compound  space group  functional  remark  formation energy per atom [eV per atom]
KBiFe2O5  Pbcn, orthorhombic  r²SCAN+rVV10  -  -1.68
Ta2FeCAs  Cmcm, orthorhombic  r2SCAN  -  -0.41
ScMgRhPt  P42/mmc, tetragonal  r2SCAN  -  -1.01
K2Cu3SiF12  Pn-3m, cubic  r²SCAN+rVV10  -  -2.60
spinel CdIn2O4  -  r2SCAN  -  -1.70
Sr2Ag2InH4  Immm, orthorhombic  r2SCAN  -  -0.31
HfZrNb2N4  I-4m2, tetragonal  PBEsol  -  -1.53
Rb4I3F  Pm-3m  r²SCAN+D3(BJ)  doubtful: it includes the strain energy of another functional's geometry  -2.02
Be2ThF8  I-4, tetragonal  PBE0  -  -3.78
LiMnRhGa  F-43m, cubic  r2SCAN  -  -0.51
LaPdSb  P63mc, hexagonal  r²SCAN+rVV10  -  -1.26
Na5PS4Br2  Amm2  r²SCAN+rVV10  -  -1.25